- CaHg2Cd (Fm-3m): r²SCAN+rVV10 unit-cell volume (16 atoms) 368.2 Å³
- Pd5Ge (R32): DFT (r2SCAN) unit-cell volume (hexagonal axes, 18 atoms) 266.4 Å³, volume per atom 14.80 Å³